Computed values

Compound  Symmetry  Method  Remark  Result
Co2Ag2Ir3  Cm, monoclinic  SevenNet-0 (machine-learned potential)  doubtful: it relaxed to a cell whose proportions differ from the given one's by over 8%  unit cell volume 205.2 Å³; number of atoms in the cell 14
Na2ScCrS4  P2/m, monoclinic  r2SCAN  -  cell volume (Z = 1) 151.8 Å³
LaLu5WO12  P1, triclinic  PBEsol  -  volume of the conventional unit cell 249.5 Å³; number of formula units Z 1
Mg2GaAl3O8  R-3m  PBEsol  -  cell volume (hexagonal axes, 42 atoms) 409.8 Å³
BeCd6SeTe6  R3m  HSE06  -  volume of the conventional unit cell (hexagonal axes) 1375 Å³; number of formula units Z 3
LaScO3  R3c, rhombohedral  HSE06  -  unit cell volume (hexagonal axes, 30 atoms) 402.3 Å³
CuHgF5  C2/c, monoclinic  r2SCAN+U  -  unit cell volume 387.5 Å³; number of formula units Z 4
KBF4  Ia-3d  r2SCAN  -  cell volume (144 atoms) 2216 Å³